r²SCAN gives GaRu5Mg2B2 [Pmc2_1] a field gradient Vzz (Ga) of -2.47 ×10²¹ V/m², a field gradient's asymmetry (Ga) of 0.98, a quadrupole coupling size (Ga) of 10.2 MHz and a highest NQR line (Ga) of 5.87 MHz.